Simulation summary

Compound, Space group, Theory, Result
In7N3Sb2As2, P1, r²SCAN, volume of the unit cell 326.5 Å³; number of formula units Z 1; volume per atom 23.32 Å³
InHg₂AgTe₄, "I4̄2m, #121", MS0, volume of the unit cell 540.3 Å³; number of atoms in the cell 16
Nb4GaS8, F-43m, r²SCAN, volume of the unit cell (52 atoms) 1009 Å³
TiLaBO₅, "P3₁, #144", r²SCAN, volume of the unit cell (24 atoms) 288.7 Å³
LaSi2TaO8, I-4m2, PBE, volume of the unit cell 289.8 Å³; number of atoms in the cell 24
rock-salt PbSe, Fm-3m, LDA, volume of the unit cell 219.8 Å³; number of formula units Z 4
theta-Al₁₃Fe₄, "C2/m, #12", vdW-DF3-opt2, volume of the unit cell (102 atoms) 1447 Å³
PbZn₈, "I4/mmm, #139", SOGGA, volume of the unit cell (Z = 2) 287.1 Å³